Calculated properties

With r2SCAN, we obtain for the S_O defect (next to 4 Y) in Y6TaO12 in R-3 (8.33% S doping) a density of electronic states g(E) within roughly 0.4 eV on either side of the Fermi level of 0.167 states/eV per atom.
Calculations on HgFeRh4Al2 in P4/mmm with r2SCAN yield a transverse elastic wave velocity in the polycrystal of 2.820 km/s and a Debye temperature from elastic constants of 388.0 K.